Within r2SCAN+rVV10, hexagonal Rb6VP4 (P6_3mc, #186) is found to have a minimum vanadium–phosphorus bond distance d_min of 2.26 Å and a minimum rubidium–phosphorus bond distance d_min of 3.36 Å.

Within r2SCAN + spin-orbit coupling, holes in tetragonal NdTeCl (P4/nmm, #129) (remark: The undoped crystal's own electrons and holes change the coefficient by 10 μV/K or more up to 10¹⁸ per cm³ at 600 K and up to 10¹⁹ at 900 K, and the second set's often at heavier doping and lower temperature too. Those values hang on the gap, and on giving electrons and holes the same relaxation time. r2SCAN usually makes a gap too narrow. In the DFT code and without spin-orbit coupling, HSE06 gives these bands a gap of 1.00 eV) is found to have a thermopower at 300 K for a doping level of 1e+18 cm⁻³ of 398 uV/K, a thermopower at 300 K for a doping level of 1e+19 cm⁻³ of 210 uV/K, a thermopower at 300 K for a doping level of 1e+20 cm⁻³ of 81 uV/K and a thermopower at 300 K for a doping level of 1e+21 cm⁻³ of 21 uV/K.

trigonal SrAs2S6 (P-31m, #162) was studied in WC, where its formation energy from the elements equals -0.34 eV/atom.

orthorhombic LaIrCu4 (Cmmm, #65) was studied in DFT (r2SCAN), where its density of electronic states at ε_F equals 0.30 per eV per atom.